First-principles data

When CuSb (P21/m) is calculated with PET-OMat-S (machine-learned potential), the unit cell volume is 76.20 Å³ and the number of formula units Z is 2. We ran DFT-r2SCAN on triclinic Mg3Li5GeN5 (P1, #1) and found that its unit cell volume (14 atoms) is 142.7 Å³. We ran PET-OMAD-S (machine-learned potential) on orthorhombic ZnCa2Te3 (Immm, #71) and found that its unit cell volume (Z = 2) is 341.3 Å³. When K6Ti2OS6 (P21/c) is calculated with r²SCAN+rVV10, the unit cell volume (60 atoms) is 1690 Å³. We ran MACE-MPA-0 (machine-learned potential) on orthorhombic In4N2PAs (Pmm2, #25) and found that its unit cell volume is 169.1 Å³ and its number of formula units Z is 1. When CuAu-ordered GaAlN2 (P-4m2, #115) is calculated with DFT-PBEsol, the unit cell volume is 43.66 Å³, the number of formula units Z is 1 and the volume per atom is 10.91 Å³. When cubic CoInO3 (Pm-3m, #221) is calculated with DFT-PBEsol, the unit cell volume (5 atoms) is 50.67 Å³. We ran DFT-r2SCAN on MgV2S4 (Fd-3m) and found that its unit cell volume (Z = 8) is 1069 Å³. When As3O4I (P4/mmm) is calculated with DFT-r2SCAN, the unit cell volume is 119.3 Å³ and the number of atoms in the cell is 8. We ran DFT-r2SCAN on La3Ag9Au2 (Immm) and found that its unit cell volume is 618.0 Å³, its number of formula units Z is 2 and its volume per atom is 22.07 Å³. When orthorhombic W6Ta (Fmmm, #69) is calculated with DFT-PBE, the unit cell volume is 459.3 Å³, the number of atoms in the cell is 28 and the volume per atom is 16.40 Å³. We ran PET-OMat-S (machine-learned potential) on monoclinic W2VTi (P2/m, #10) and found that its unit cell volume (8 atoms) is 124.1 Å³. We ran DFT-r2SCAN on Ta8Nb (I4/mmm) and found that its unit cell volume (Z = 2) is 325.0 Å³ and its volume per atom is 18.06 Å³. We ran r²SCAN+U on MnHPO3 (P21/c) and found that its unit cell volume (48 atoms) is 568.3 Å³ and its volume per atom is 11.84 Å³. We ran r²SCAN+rVV10 on orthorhombic In2TeCl (Pmmn, #59) and found that its unit cell volume is 240.7 Å³ and its number of atoms in the cell is 8. We ran MACE-MPA-0 (machine-learned potential) on Sc5RhGa4 (P4/mmm) and found that its unit cell volume (Z = 1) is 185.7 Å³. We ran rigid-ion Morse (force field) on hexagonal Mg2Ge3O8 (P63mc, #186) and found that its unit cell volume is 271.6 Å³, its number of atoms in the cell is 26 and its volume per atom is 10.45 Å³. When hexagonal ordered Si0.5Ge0.5 (P63/mmc, #194) is calculated with revPBE, the unit cell volume (4 atoms) is 74.93 Å³ and the volume per atom is 18.73 Å³. We ran DFT-r2SCAN on tetragonal Y2CaAs2 (P4/mbm, #127) and found that its unit cell volume (10 atoms) is 245.0 Å³. When tetragonal lithium carbodiimide (Li2CN2) (I4/mmm, #139) is calculated with DFT-PBEsol, the unit cell volume (10 atoms) is 116.5 Å³ and the volume per atom is 11.65 Å³. When HfTa3C3Si (R3m) is calculated with DFT-HSE06, the unit cell volume (hexagonal axes) is 307.6 Å³, the number of atoms in the cell is 24 and the volume per atom is 12.82 Å³. We ran PET-OMat-S+D3(BJ) (machine-learned potential) on AlB4N5 (Imm2) and found that its unit cell volume is 133.5 Å³, its number of formula units Z is 2 and its volume per atom is 6.677 Å³. When tetragonal Ag2MgF8 (I422, #97) is calculated with DFT-HSE06, the unit cell volume is 289.6 Å³ and the number of atoms in the cell is 22. When tetragonal ordered SnS0.25Se0.75 (P4/mmm, #123) is calculated with DFT-PBE, the unit cell volume is 215.4 Å³, the number of atoms in the cell is 8 and the volume per atom is 26.92 Å³. We ran DFT-r2SCAN on B3 zinc(II) oxide and found that its unit cell volume (8 atoms) is 94.32 Å³. When NiHgF3 (Pm-3m) is calculated with MACE-MPA-0 (machine-learned potential), the unit cell volume is 67.48 Å³, the number of atoms in the cell is 5 and the volume per atom is 13.50 Å³. When trigonal Mn2PN3 (P31, #144) is calculated with r²SCAN+rVV10, the unit cell volume is 193.3 Å³ and the number of formula units Z is 3. When monoclinic NiW2TiSi4 (Pm, #6) is calculated with SevenNet-l3i5 (machine-learned potential), the unit cell volume is 112.4 Å³ and the number of atoms in the cell is 8. We ran DFT-r2SCAN on orthorhombic BeRbCl3 (Cmc21, #36) and found that its unit cell volume (20 atoms) is 535.9 Å³ and its volume per atom is 26.79 Å³. When cubic ZnAuY2 (Fm-3m, #225) is calculated with DFT-PBEsol, the unit cell volume is 354.2 Å³ and the number of atoms in the cell is 16. When L11 CuNi is calculated with DFT (LDA), the unit cell volume (hexagonal axes, 6 atoms) is 62.50 Å³ and the volume per atom is 10.42 Å³. When rhombohedral GeBi2Te4 (R-3m, #166) is calculated with r²SCAN+rVV10, the unit cell volume (hexagonal axes, Z = 3) is 683.2 Å³.